Calculated properties

compound, symmetry, case, theory, remark, result
Pd5Hf, Cmmm, on the lattice of Pd5Zn, SevenNet-l3i5 (machine-learned potential), -, lowest zone-centre optic mode frequency (negative when imaginary) 113.8 cm^-1
Ti6Nb2VZn3, Cmmm, "+2.4% biaxial strain parallel to (001), zero out-of-plane strain", PBEsol, -, lowest zone-centre optic mode frequency (negative when imaginary) 52.83 cm^-1
LiInTe2, P-3m1, pressure: 2 GPa, LDA, -, lowest zone-centre optic mode frequency (negative when imaginary) 97.01 cm^-1
Cd2GeSiAs4, I-4, pressure: 1.5 GPa, PET-OMAD-S (machine-learned potential), -, lowest zone-centre optic mode frequency (negative when imaginary) 39.16 cm^-1
NaLi2Zr3Rh3Sn3, Imm2, pressure: 9 GPa, PBEsol, -, lowest zone-centre optic mode frequency (negative when imaginary) 106.4 cm^-1
LaCdZnAl2, I-4m2, -, PBEsol, -, lowest zone-centre optic mode frequency (negative when imaginary) 76.89 cm^-1; phonon contribution to the basal-plane electrical resistivity at room temperature 13.68 μΩ·cm; phonon-induced electrical resistivity in the c direction at room temperature 18.30 μΩ·cm; electron-phonon coupling constant λ 0.248; electron mean free path at room temperature 13.78 nm
IrSnTe4, C2/m, under uniaxial strain of +4.5% in the [001] direction, PET-OMAD-S (machine-learned potential), -, lowest zone-centre optic mode frequency (negative when imaginary) 54.81 cm^-1
Zr3Ir2RhIn3, P-62m, -, PBEsol, -, lowest zone-centre optic mode frequency (negative when imaginary) 86.82 cm^-1
NbMnRu2, P4/mmm, -, r2SCAN, -, lowest zone-centre optic mode frequency (negative when imaginary) 141.2 cm^-1
La2Pd3CuGa4, P-4m2, -, PET-OMAD-S (machine-learned potential), doubtful: it relaxed to a cell whose proportions differ from the given one's by over 8%, lowest zone-centre optic mode frequency (negative when imaginary) 34.16 cm^-1
LaPdSi, P-6m2, under uniaxial strain of -1.2% in the [1-100] direction, PBEsol, -, lowest zone-centre optic mode frequency (negative when imaginary) 91.07 cm^-1
AcScTeO6, P312, under uniaxial strain of -1% in the [0001] direction, r2SCAN, -, lowest zone-centre optic mode frequency (negative when imaginary) 89.88 cm^-1
Mg3Mn2HgS6, P3m1, -, MACE-MPA-0 (machine-learned potential), not the ground state, lowest zone-centre optic mode frequency (negative when imaginary) 21.55 cm^-1
Cd5S2Se2Te, R3m, -, r2SCAN, -, lowest zone-centre optic mode frequency (negative when imaginary) 38.29 cm^-1
chalcopyrite CuAlSe2, -, -, LDA, -, lowest zone-centre optic mode frequency (negative when imaginary) 67.72 cm^-1
MgBeSn2P2As2, P1, -, HSE06, -, lowest zone-centre optic mode frequency (negative when imaginary) 83.79 cm^-1
hcp Ru, -, under uniaxial strain of -2% in the [1-100] direction, HSE06, -, lowest zone-centre optic mode frequency (negative when imaginary) 207.9 cm^-1
MgCdZn2Se2S2, C2, "-2.25% biaxial strain parallel to (001), zero out-of-plane strain", HSE06, -, lowest zone-centre optic mode frequency (negative when imaginary) 64.32 cm^-1
HfOTe, P4/nmm, -, r2SCAN, -, "lowest zone-centre optic mode frequency (negative when imaginary) 70.12 cm^-1; κl,avg (300 K) 8.258 W m⁻¹ K⁻¹; phonon thermal conductivity κph in the plane normal to c at room temperature 11.77 W m⁻¹ K⁻¹; c-axis lattice thermal conductivity at room temperature 1.230 W m⁻¹ K⁻¹; average lattice thermal conductivity of the isotopically pure crystal at room temperature 8.367 W m⁻¹ K⁻¹"
ScMnGe, I4/mmm, -, PBEsol, -, lowest zone-centre optic mode frequency (negative when imaginary) 136.1 cm^-1
Mo2PdSi3, Amm2, -, PBEsol, -, lowest zone-centre optic mode frequency (negative when imaginary) 34.29 cm^-1
CdAg6Al, P4/mmm, -, PET-MAD-S 1.6 (machine-learned potential), -, lowest zone-centre optic mode frequency (negative when imaginary) 58.65 cm^-1
NiAs-type IrSn, P63/mmc, -, GAM, -, lowest zone-centre optic mode frequency (negative when imaginary) 101.1 cm^-1
ScTaN2O, Pmc21, -, PET-OMat-S (machine-learned potential), -, lowest zone-centre optic mode frequency (negative when imaginary) 96.86 cm^-1
Sr2GeSiN4, I-4, -, r2SCAN, -, lowest zone-centre optic mode frequency (negative when imaginary) 131.5 cm^-1; one-third of the trace of the high-frequency dielectric tensor 4.982; orientationally averaged refractive index in the long-wavelength limit 2.232; refractive index difference ne − no -0.087
Rh2CuAl3, P4/mmm, -, PET-OMat-S (machine-learned potential), -, lowest zone-centre optic mode frequency (negative when imaginary) 104.2 cm^-1
SrRhH6, R-3m, -, PBEsol, -, lowest zone-centre optic mode frequency (negative when imaginary) -1267 cm^-1
CsTiO6I, P312, -1% (0001) biaxial strain, r²SCAN+D3(BJ), -, lowest zone-centre optic mode frequency (negative when imaginary) 58.11 cm^-1; one-third of the trace of the high-frequency dielectric tensor 3.317; orientationally averaged refractive index in the long-wavelength limit 1.821; refractive index difference ne − no -0.323
ScNbO4, C2/c, -, optPBE-vdW, -, lowest zone-centre optic mode frequency (negative when imaginary) 123.2 cm^-1
HfZr2Se3Te3, P3m1, -, rVV10, -, lowest zone-centre optic mode frequency (negative when imaginary) 19.03 cm^-1
Mg8Cu2AlZn, P422, +0.5% uniaxial strain along [001], r2SCAN, -, lowest zone-centre optic mode frequency (negative when imaginary) 103.0 cm^-1
PNO, P-4, -, r2SCAN, -, "lowest zone-centre optic mode frequency (negative when imaginary) 87.62 cm^-1; κl,avg (300 K) 39.74 W m⁻¹ K⁻¹; phonon thermal conductivity κph in the plane normal to c at room temperature 43.84 W m⁻¹ K⁻¹; c-axis lattice thermal conductivity at room temperature 31.54 W m⁻¹ K⁻¹; average lattice thermal conductivity of the isotopically pure crystal at room temperature 39.78 W m⁻¹ K⁻¹"